ZnSeO3 [Pnma], electrons by HSE06+SOC => highest power factor over relaxation time (300 K) 16 ×10¹⁰ W/(m K² s), highest power factor over relaxation time (600 K) 41 ×10¹⁰ W/(m K² s), highest power factor over relaxation time (900 K) 62 ×10¹⁰ W/(m K² s)
K3CrBrF6 [#55] by r2SCAN+U => field gradient Vzz (Cr) 10.6 ×10²¹ V/m², field gradient's asymmetry (Cr) 0.57, quadrupole coupling size (Cr) 38.3 MHz, highest NQR line (Cr) 20.1 MHz, field gradient Vzz (Br) 0.42 ×10²¹ V/m², field gradient's asymmetry (Br) 0.97
NaBiHf2O6 [#146], uniaxial strain ∥ [11-20]: +3%, transverse dimensions constant by r2SCANh => computed band gap 4.50 eV
Na2NpSnSe4 [#10] by r2SCAN+rVV10 shifted to the HSE06 gap => refractive index at 589 nm (at 9° from c) 2.77, refractive index at 589 nm (along b) 2.84, refractive index at 589 nm (nearly perpendicular to the bc plane) 2.78
AlB2-type YSi2 (10-10) on top of MgO (100) by r2SCAN+rVV10 with HSE06 band edges (remark: this method failed a lab check: a barrier's change between two metals on one substrate) => electron barrier 3.51 eV, hole barrier 3.19 eV
BeTe (110)/PtF4 (110) by r2SCAN+rVV10 => work of separation 1.95 J/m², shortest distance across 1.43 Å, interface dipole -2.99 eV
Ba4SrO5 [#166] by derived from diffusion Monte Carlo on cohesion (with LDA's fixed nodes) and from the RPA on formation and cohesion (on r2SCAN's orbitals) => shortfall of the RPA's cohesive energy 0.13 eV per atom
AuCu3/GaN (000-1) stack by r2SCAN with HSE06 band edges (remark: this method failed its lab check) => electron barrier 2.31 eV, hole barrier 0.84 eV
delafossite CuInO2, -0.75% axial strain in the [11-20] direction by MACE-MPA-0 (machine-learned potential) => lowest optical phonon at the zone centre (negative if imaginary) 111.9 cm⁻¹
Cd2SnAs4(001) slab [#62] by RPBE => adsorption energy of O by RPBE 1.17 eV, adsorption energy of CO by RPBE -0.03 eV, adsorption energy of O less that of CO by RPBE 1.20 eV
Sc5Pt2Au3PbSn2Bi2 [#44], temperature: 300, bands: hse06, carriers: holes, doping: 19 by strained cells' stresses (r2SCAN) => longitudinal modulus, as AMSET was given it 162 GPa
YHf2In4 [I4/mmm] by DFT (r2SCAN) => states at Fermi level with spin-orbit coupling 0.43 per eV per atom
Ba2Zn2As2O [I4/mmm] by DFT (PBEsol) => lowest optical phonon at the zone centre (negative if imaginary) 31.52 cm⁻¹
MnNiRhGa [#216] by DFT (r2SCAN) => states at the Fermi level per eV per atom of its element (Mn 3d) 0.15, states at the Fermi level per eV per atom of its element (Ni 3d) 0.24, states at the Fermi level per eV per atom of its element (Rh 4d) 0.31, states at the Fermi level per eV per atom of its element (Ga 4s) 0.029, states at the Fermi level per eV per atom of its element (Ga 4p) 0.22
Re2CrMn3 [#166] by DFT (r2SCAN) => density of states within about 0.2 eV of the Fermi level 0.725 states/eV per atom, shear modulus (Hill average) 170.6 GPa, Young's modulus (Hill average) 439.9 GPa, elastic constant C11 573.0 GPa, elastic constant C12 245.3 GPa, elastic constant C13 223.2 GPa
TaNiSi [R-3m], (10-11) surface, 13.2 Å film by HSEsol => work function 4.85 eV
Ni4In3Sn3 [#13] by DFT (r2SCAN) => density of states within about 0.4 eV of the Fermi level 0.385 states/eV per atom
Sc3RuC4 on AlSb(001) by r2SCAN with HSE06 band edges (remark: this method failed its lab check) => electron barrier 0.61 eV, hole barrier 0.96 eV
BaBPO5 [#152], electrons in the conduction band by r2SCAN+SOC => highest power factor over relaxation time (300 K) 2.9 ×10¹⁰ W/(m K² s), highest power factor over relaxation time (600 K) 7.9 ×10¹⁰ W/(m K² s), highest power factor over relaxation time (900 K) 13 ×10¹⁰ W/(m K² s)
La2RuRh3Si4 [P-4m2], neutral Si vacancy, site 2g at 0 0.5 0.62, Si-rich by DFT (r2SCAN) => unrelaxed formation energy 3.24 eV, change of net moment 0.0 μB
Sc3GaO6 [R-3] by r2SCAN+U => density 4.39 g/cm³
FeAl(110) slab [#123] by DFT (r2SCAN) => surface energy 1.80 J/m2
MgPt6Bi [P4/mmm] by DFT (r2SCAN) => reflectance (450 nm) 62 %, reflectance (550 nm) 61 %, reflectance (633 nm) 59 %, reflectance (650 nm) 60 %
A15 V3Ir, neutral Ir-site vacancy, Ir-rich by DFT (r2SCAN) => unrelaxed formation energy 5.81 eV, change of net moment 0.0 μB
CaAg (010)/Cu (110), coincidence cell 3 by r2SCAN+rVV10 => work of separation 2.13 J/m², shortest distance across 2.65 Å, contact potential -1.68 eV
MgAlON(110) slab [#29], outermost layer AlN, subsurface MgO, from the bulk band edges by DFT (r2SCAN) => surface electron affinity 2.01 eV
GeS2 [#122], uniaxial strain ∥ [001]: +3%, transverse dimensions constant by DFT (r2SCAN) => energy relative to the unstrained cell 2.986 meV/atom, uniaxial stress, positive in tension 1.308 GPa
Cd3HgZn2Te6 [P3m1] by PET-OMat-S (machine-learned potential) => elastic constant C44 13.28 GPa, Poisson's ratio (Hill average) 0.319, longitudinal speed of sound in a polycrystal 3.108 km/s, transverse speed of sound in a polycrystal 1.603 km/s, elastic Debye temperature 164.7 K
half-Heusler NbCoGe by DFT (r2SCAN) => mean Bader basin volume (Nb) 14.1 Å³, mean Bader basin volume (Co) 13.8 Å³, mean Bader basin volume (Ge) 17.6 Å³
Y10Si3Se7 [#12] by DFT (r2SCAN) => elastic constant (C44) 67.2 GPa, elastic constant (C55) 64.5 GPa, elastic constant (C66) 51.7 GPa, elastic constant (C15) -17.2 GPa, elastic constant (C25) 20.9 GPa, elastic constant (C35) 3.9 GPa
Rb2Pb(SeO3)2 [#166] by DFT (r2SCAN) => electron effective mass 0.47 m_e
NaNb3O8 [P21/c] by DFT (r2SCAN) => lattice thermal conductivity in its best direction at 300 K by the Boltzmann equation in r2SCAN 4.09 W/(m K)